rhombohedral Pb2LiNaCl6 in R3
functional: r²SCAN with spin–orbit coupling
valence spin splitting: 9 meV
valence spin splitting coefficient α: 0.12 eV Å
conduction spin splitting: 190 meV
conduction spin splitting coefficient α: 0.83 eV Å

trigonal BiTeBr in P3m1
functional: r²SCAN with spin–orbit coupling
valence spin splitting: 160 meV
conduction spin splitting: 130 meV
conduction spin splitting coefficient α: 2.2 eV Å

monoclinic Al2CuSe3I in Cm
functional: r²SCAN with spin–orbit coupling
valence spin splitting: 0.00 meV
valence spin splitting coefficient α: 0.09 eV Å
conduction spin splitting: 0.00 meV
conduction spin splitting coefficient α: 0.06 eV Å

rhombohedral PdZnLa2O6 in R-3
functional: r²SCAN with spin–orbit coupling
valence spin splitting: 0.00 meV
valence spin splitting coefficient α: 0.00 eV Å
conduction spin splitting: 0.00 meV
conduction spin splitting coefficient α: 0.00 eV Å

triclinic C6H11N3O6 in P-1
functional: r²SCAN with spin–orbit coupling
valence spin splitting: 0.00 meV
valence spin splitting coefficient α: 0.00 eV Å
conduction spin splitting: 0.00 meV
conduction spin splitting coefficient α: 0.00 eV Å

monoclinic YP3O9 in P21/m
functional: r²SCAN with spin–orbit coupling
valence spin splitting: 0.00 meV
valence spin splitting coefficient α: 0.00 eV Å
conduction spin splitting: 0.00 meV
conduction spin splitting coefficient α: 0.00 eV Å

trigonal TiSrTeO6 in P312
functional: r²SCAN with spin–orbit coupling
valence spin splitting: 2 meV
conduction spin splitting: 0.00 meV

Cs3(B12H12)Br in R-3m
functional: r²SCAN with spin–orbit coupling
valence spin splitting: 0.00 meV
valence spin splitting coefficient α: 0.00 eV Å
conduction spin splitting: 0.00 meV
conduction spin splitting coefficient α: 0.00 eV Å

triclinic C32H34N4O6 in P-1
functional: r²SCAN with spin–orbit coupling
valence spin splitting: 0.00 meV
valence spin splitting coefficient α: 0.00 eV Å
conduction spin splitting: 0.00 meV
conduction spin splitting coefficient α: 0.00 eV Å

monoclinic HfIn2I2Cl4 in C2/m
functional: r²SCAN with spin–orbit coupling
valence spin splitting: 0.00 meV
valence spin splitting coefficient α: 0.00 eV Å
conduction spin splitting: 0.00 meV
conduction spin splitting coefficient α: 0.00 eV Å

monoclinic C19H13N5O2 in Cc
functional: r²SCAN with spin–orbit coupling
valence spin splitting: 0.00 meV
conduction spin splitting: 0.00 meV

BaSc2(SeO3)4 in P-1
functional: r²SCAN with spin–orbit coupling
valence spin splitting: 0.00 meV
valence spin splitting coefficient α: 0.00 eV Å
conduction spin splitting: 0.00 meV
conduction spin splitting coefficient α: 0.00 eV Å

orthorhombic TeSeO4 in Pmmn
functional: r²SCAN with spin–orbit coupling
valence spin splitting: 0.00 meV
valence spin splitting coefficient α: 0.00 eV Å
conduction spin splitting: 0.00 meV
conduction spin splitting coefficient α: 0.00 eV Å

orthorhombic ZrCaCsF7 in Cmcm
functional: r²SCAN with spin–orbit coupling
valence spin splitting: 0.00 meV
valence spin splitting coefficient α: 0.00 eV Å
conduction spin splitting: 0.00 meV
conduction spin splitting coefficient α: 0.00 eV Å

monoclinic ordered Hg0.5Cd0.5Te in Cm
functional: r²SCAN with spin–orbit coupling
valence spin splitting: 0.00 meV
conduction spin splitting: 0.00 meV
conduction spin splitting coefficient α: 0.56 eV Å

Li2CeCu2S4 in C2/m
functional: r²SCAN with spin–orbit coupling
valence spin splitting: 0.00 meV
valence spin splitting coefficient α: 0.00 eV Å
conduction spin splitting: 0.00 meV
conduction spin splitting coefficient α: 0.00 eV Å